We ran SG4 on the (100) surface of Y4SiGeS2 (I-4m2) (5.6 Å film) (remark: doubtful: it includes the strain energy of another functional's geometry) and found that its surface energy σ is 0.8 J m-2.